Simulation summary

[r2SCAN+U] monoclinic FeAu₂ScO₆ (C2/c, No. 15): unit-cell volume = 490.8 Å³, number of formula units Z = 4
[PET-OMat-S (machine-learned potential)] tetragonal Ca₃AgIn₂ (P4/mmm, No. 123): unit-cell volume = 166.8 Å³, number of atoms in the cell = 6
[DFT-r2SCAN] tetragonal ZnGa₂GeN₄ (P4̄2m, No. 111): unit-cell volume = 90.56 Å³, number of formula units Z = 1, volume per atom = 11.32 Å³
[DFT-PBE] tetragonal Ir₄SiGe₃ (I4mm, No. 107): unit-cell volume = 242.8 Å³, number of formula units Z = 2
[DFT-r2SCAN] B2 RhIn: unit-cell volume = 32.90 Å³, number of atoms in the cell = 2
[r2SCAN+rVV10] rhombohedral Mg₃AsP (R3̄, No. 148): unit-cell volume (hexagonal axes) = 643.8 Å³, number of formula units Z = 6
[PET-OMat-S (machine-learned potential)] emplectite CuBiS₂: unit-cell volume = 358.0 Å³, number of atoms in the cell = 16
[r2SCAN+U] orthorhombic CoF₃ (Immm, No. 71): unit-cell volume (Z = 8) = 403.5 Å³
[DFT-r2SCAN] tetragonal RuAl₂ (I4/mmm, No. 139): unit-cell volume (Z = 2) = 82.71 Å³
[DFT-r2SCAN] rhombohedral Zr₅Se₇O (R3m, No. 160): unit-cell volume (hexagonal axes, 39 atoms) = 912.9 Å³, volume per atom = 23.41 Å³
[r2SCAN+U] CaTiMo(PO4)3 (R3c): unit-cell volume (hexagonal axes) = 1436 Å³, number of atoms in the cell = 108
[DFT-r2SCAN] tetragonal Ca₄Au₅In (P4/mmm, No. 123): unit-cell volume (10 atoms) = 228.6 Å³
[DFT-HSE06] cubic MgCd₁₅O₁₆ (Im3̄m, No. 229): unit-cell volume = 820.5 Å³, number of formula units Z = 2
[DFT-r2SCAN] monoclinic KAlS₂ (C2, No. 5): unit-cell volume (16 atoms) = 483.5 Å³, volume per atom = 30.22 Å³
[PET-OMAD-S (machine-learned potential)] orthorhombic LaYO3 (Pnma): unit-cell volume = 304.3 Å³, number of atoms in the cell = 20
[rev-vdW-DF2] FeSe (P4/nmm) (remark: doubtful): unit-cell volume = 72.60 Å³, number of atoms in the cell = 4
[BEEF-vdW] HgIn2O4 (Fd-3m): unit-cell volume = 847.7 Å³, number of atoms in the cell = 56
[DFT-r2SCAN] orthorhombic Rb₂NiP₂ (Cmcm, No. 63): unit-cell volume (20 atoms) = 538.8 Å³
[DFT-PBEsol] trigonal BaZn₂Si₂ (P3̄m1, No. 164): unit-cell volume (Z = 1) = 113.5 Å³
[revPBE] hexagonal KZnP (P6₃/mmc, No. 194): unit-cell volume = 155.8 Å³, number of formula units Z = 2
[DFT-r2SCAN] tetragonal Pr₂MgSi₂ (P4/mbm, No. 127): unit-cell volume = 244.4 Å³, number of atoms in the cell = 10
[DFT-r2SCAN] orthorhombic Mg₃NiO₄ (Cmmm, No. 65): unit-cell volume (Z = 2) = 147.4 Å³, volume per atom = 9.214 Å³
[DFT (LDA)] rhombohedral TiTaCN (R3m, No. 160): unit-cell volume (hexagonal axes) = 120.2 Å³, number of atoms in the cell = 12
[PET-MAD-S 1.6+D3(BJ) (machine-learned potential)] rhombohedral NaTe (R3m, No. 160): unit-cell volume (hexagonal axes, 12 atoms) = 372.3 Å³, volume per atom = 31.03 Å³